DFT results

BiIn<sub>2</sub> (P6<sub>3</sub>/mmc) by HISS+SOC → volume of the unit cell (6 atoms) 174.5 Å³
Y<sub>4</sub>AsSe<sub>3</sub> (Cmmm) by r2SCAN → unit-cell volume (Z = 2) 386.9 Å³
Al<sub>3</sub>GaZnMgO<sub>8</sub> (R3m) by PBE+D3(BJ) → conventional cell volume (hexagonal axes) 415.8 Å³, number of formula units Z 3, volume per atom 9.900 Å³
Al<sub>4</sub>Zn<sub>4</sub>Mg<sub>5</sub> (I4/m) by PET-OMAD-S (machine-learned potential) → cell volume (Z = 2) 469.6 Å³
hcp aluminium by CHGNet 0.3.0 (machine-learned potential) → unit cell volume 33.24 Å³, number of atoms in the cell 2, volume per atom 16.62 Å³
NiCu<sub>3</sub>La<sub>6</sub> (Amm2) by HSE12s+SOC → cell volume V 553.0 Å³, number of atoms in the cell 20
AlAg<sub>4</sub> (Immm) by BEEF-vdW → unit cell volume (Z = 2) 179.0 Å³, volume per atom 17.90 Å³
Ni<sub>2</sub>NbSi<sub>2</sub> (I4/mmm) by AM05 → volume of the unit cell 126.4 Å³, number of atoms in the cell 10
Pt2SiGe2 (R3m) by PET-OMAD-S (machine-learned potential) → conventional cell volume (hexagonal axes) 610.3 Å³, number of formula units Z 6, volume per atom 20.34 Å³
MoTaNb<sub>2</sub> (Pmmm) by r2SCAN → unit-cell volume 69.29 Å³, number of formula units Z 1
CdCl2-type cadmium dibromide by PBE+D3(BJ) → cell volume (hexagonal axes) 261.4 Å³, number of formula units Z 3
L10 PtV by PBEsol+D3(BJ)-ATM → volume of the conventional unit cell 26.95 Å³, number of formula units Z 1
Ag3Au2Zn4 (C2/m) by r2SCAN → volume of the conventional unit cell (18 atoms) 283.1 Å³, volume per atom 15.73 Å³
TaTiP (P-62m) by r2SCAN → volume of the conventional unit cell 133.7 Å³, number of formula units Z 3, volume per atom 14.85 Å³
UBi2O6 (P-3m1) by PBEsol+SOC → cell volume 123.6 Å³, number of atoms in the cell 9
PbGeSi<sub>4</sub>N<sub>8</sub> (I-4) by GFN1-xTB (tight binding) → cell volume 326.1 Å³, number of atoms in the cell 28
TiVGaAl (Pmmm) by rMS-RPBEl → unit cell volume (4 atoms) 59.96 Å³
Au5In (P-6m2) by optB86b-vdW → volume of the unit cell 110.0 Å³, number of atoms in the cell 6
Zn<sub>2</sub>Au<sub>2</sub>Sc<sub>3</sub>Ge<sub>2</sub> (Cm) by r2SCAN → unit cell volume (18 atoms) 323.5 Å³
monoclinic sodium azide by HSE06 → unit cell volume (8 atoms) 118.6 Å³
Sb2CNS3F11 (P-1) by r2SCAN+rVV10 → volume of the conventional unit cell 578.9 Å³, number of formula units Z 2
tantalum(III) nitride (P-62m) by PET-MAD-S 1.6 (machine-learned potential) → cell volume V (Z = 3) 68.71 Å³, volume per atom 11.45 Å³
MoWO5 (I4mm) by PBE → volume of the conventional unit cell (14 atoms) 252.0 Å³
Cu<sub>3</sub>Li (I4/mmm) by PBEsol → unit-cell volume (8 atoms) 92.81 Å³